First-principles data

TeS$_2$ (space group R-3m) | HSE06+D3, of the electrons alone, at long wavelengths | optical anisotropy Δn 1.593 | refractive index 3.797
ZnGaAsS (space group R3m) | r²SCANh, of the electrons alone, at long wavelengths | optical anisotropy Δn 0.112 | refractive index 2.738
chalcopyrite ZnSiP2 (space group I-42d) | r²SCANh, of the electrons alone, at long wavelengths | optical anisotropy Δn 0.010 | refractive index 2.988; vs observed: size of the birefringence = 0.007 (at 2066 nm, 300 K), refractive index = 3.06 (at 900 nm, in the basal plane, 300 K)
Sc2ZrO5 (space group Pnma) | r²SCAN, of the electrons alone, at long wavelengths | optical anisotropy Δn 0.056 | refractive index 2.292